DFT results

intermetallic Hf$_{2}$CrIn (P4/mmm), +2.4% axial strain in the [100] direction by DFT (PBEsol) -> volume 18.6 Å3/atom
intermetallic Nb$_{5}$MnRu$_{6}$ (Immm) by DFT (r2SCAN) -> volume 15.5 Å3/atom
Sn$_{2}$PtS$_{3}$Se$_{3}$ (P3m1) by PET-OMat-S+D3(BJ) (machine-learned potential) -> volume 22.0 Å3/atom
In$_{3}$Al$_{3}$NP$_{5}$ (P3m1), under 4.5 GPa pressure by N12 -> volume 19.7 Å3/atom